Task: estimate the r2SCAN+rVV10 with independent particles and HSE06's gap, where absorption reaches 1 per μm result for cesium potassium indium fluoride (CsKIn2F6) [Pc] (gap: HSE06, wavelength: 589, thickness: 500) (remark: by direct transitions alone, 0.17 eV above the indirect gap).
Answer: optical absorption edge taken at α = 1 μm⁻¹ 4.90 eV

Task: estimate the r2SCAN with independent particles and HSE06's gap, where absorption reaches 1 per μm result for Ag2CdSiTe4 [I-42m].
Answer: optical absorption edge taken at α = 1 μm⁻¹ 1.33 eV